Q: What does DFT-r2SCAN give for Ba5Mg4Ag4 (space group I4/m, no. 87)?
A: The spectral position of the reflectivity minimum is 420 nm and the reflectance R(λ_dip) is 54 %.

Q: What does DFT-r2SCAN give for MoFeSi (space group F-43m, no. 216)?
A: The dNN(Fe–Si) is 2.38 Å and the dNN(Mo–Fe) is 2.38 Å.

Task: estimate the DFT-r2SCAN result for Sr4Th3ZrN8 (space group R-3m, no. 166).
Answer: me* 0.45 m0

Task: estimate the G0W0 from r²SCAN (with r²SCAN's spin-orbit coupling added) result for K5SnAs3 (space group P21/c).
Answer: calculated Eg^dir (G0W0+SOC) 1.59 eV and calculated ΔEg (direct minus fundamental, SOC-corrected G0W0) 0.00 eV

Q: What does DFT-r2SCAN give for TiPd5Sn (space group P4/mmm, no. 123)?
A: The plasma frequency is 2.46 eV, the √⟨v_F²⟩ is 4.28 ×10⁵ m/s, the resistivity–mean free path product (ρλ) is 39.5 ×10⁻¹⁶ Ω m², the smallest intraband plasma frequency is 2.46 eV, the maximum Drude plasma frequency is 2.47 eV and the best-axis ρλ is 38.6 ×10⁻¹⁶ Ω m².

Q: What does r²SCAN with HSE06 band edges give for Zr on Y's site in YBS3O12 (space group C2/c)?
A: The transition level ε(1+/0) measured from the VBM is 4.55 eV, the transition level ε(1+/0) measured down from the CBM is 3.01 eV and the transition level ε(0/1-) measured from the VBM is 7.41 eV.

Task: estimate the DFT-r2SCAN result for CaMgGe2S6 (space group C2/c, no. 15).
Answer: effective mass of holes in a direction inclined at 4° to [10−1] 0.61 m0, effective mass of holes at 29° to the ab-plane normal 2.9 m0 and hole effective mass along [010] 4.0 m0

Q: What does DFT-HSE06 give for Cs3CoO3 (space group Cmcm, no. 63)?
A: The calculated minimum direct band gap is 3.53 eV.

Q: What does r²SCAN shifted to the HSE06 gap give for LaMnN2 (space group Pmmn)?
A: The calculated energy difference ΔE (absorption onset minus band gap) is 0.47 eV, the lowest photon energy with direct absorption coefficient α_dir ≥ 10 μm⁻¹ is 1.91 eV, the direct-transition absorption coefficient α(589 nm) is 15 per μm and the ideal solar cell efficiency for a 0.5 μm thick absorber with direct absorption only is 21.0 %.

Task: estimate the DFT-r2SCAN result for Nb12In3Al (space group Pmmm, no. 47).
Answer: electronic DOS at the Fermi energy 1.39 per eV per atom

Task: estimate the r²SCAN with HSE06 band edges result for an Al_Ti center in TiGeO4 (space group Cmmm, no. 65) (remark: further charges may be stable).
Answer: ZPL of the conduction-band-to-defect transition (initial charge state 0) 2.49 eV, dFC (electron capture, initial charge state 0) 0.98 eV, mean phonon energy Eph for capture of an electron by the 0 charge state 66 meV, lower limit on the Huang–Rhys factor for electron capture by a center of charge 0 15.0, classical barrier for electron capture by multiphonon emission at a center of charge 0 0.57 eV and peak emission energy Eem for electron capture at charge 0 (if radiative) 1.50 eV

Task: estimate the r²SCAN with HSE06 band edges result for a C_As center in AgAl3As2Se2 (space group P-4m2, no. 115) (in the growth limit that most favours this defect).
Answer: defect formation energy at mid-gap 1.53 eV

Task: estimate the DFT-r2SCAN result for CoGe2 (space group C2/m).
Answer: dNN(Co–Ge) 2.36 Å

Q: What does DFT-r2SCAN give for the Co2FeGa (111) surface (space group Fm-3m, no. 225) (outermost layer a half-occupied layer of Ga, subsurface Co)?
A: The surface energy is 2.6 J m-2.

Task: estimate the DFT-r2SCAN result for La4IrCu (space group P21/m, no. 11).
Answer: average volume per atom 30 Å³ per atom

Q: What does DFT-PBEsol give for BaAgSn (space group P63/mmc, no. 194)?
A: The electronic density of states near the Fermi level (within about 0.2 eV) is 1.145 states/eV per atom, the G_VRH is 14.68 GPa, the E_Hill is 39.30 GPa, the elastic stiffness c11 is 74.46 GPa, the elastic stiffness c12 is 45.65 GPa and the elastic stiffness c13 is 28.92 GPa.

Task: estimate the DFT-r2SCAN result for Sc3SnB (space group Pm-3m, no. 221).
Answer: electron-phonon resistivity at 300 K 58 μΩ·cm

Q: What does SCAN give for NaMg7C12 (space group P-1, no. 2) (far configuration) (remark: doubtful: the cells may be in different spin or electronic states, so their differences needn't come from the stated change)?
A: The calculated maximum bandgap in the neighbourhood of the Fermi energy is 1.802 eV.

Task: estimate the DFT-r2SCAN result for CaCuAg (space group P-6m2, no. 187).
Answer: dNN(Cu–Ag) 2.56 Å and dNN(Ca–Cu) 3.18 Å

Q: What does r²SCAN+rVV10 give for magnesium scandium sulfide (110) on Ga2AsP(112) [zincblende (110)]?
A: The ideal work of separation (W_sep) is 0.66 J m-2, the minimum distance across the interface d_min is 2.35 Å and the interface dipole is -0.44 eV.

Task: estimate the r²SCAN+D4 result for Ca3MgZn2N2Sb2 (space group Pm) (on the lattice of Ca3MgZn2N2As2).
Answer: electronic density of states near the Fermi level (within about 0.2 eV) 0.075 states/eV per atom

Q: What does DFT-r2SCAN give for NiPt (space group Pmmn, no. 59)?
A: The ε1 at 633 nm is -16 and the imaginary part of the dielectric constant at a wavelength of 633 nm is 26.

Q: What does DFT-r2SCAN give for SiC2N4 (space group Pn-3m, no. 224) (remark: without LO-TO splitting)?
A: The maximum zone-center phonon frequency (no LO-TO splitting) is 2459 cm^-1.

Task: estimate the r²SCAN+SOC result for Cs4SiS4 (space group P42/nmc, no. 137).
Answer: valence-band spin splitting 0.00 meV, k-linear spin-splitting coefficient of the valence band 0.00 eV Å, conduction-band spin splitting 0.00 meV and conduction band spin splitting parameter αc 0.00 eV Å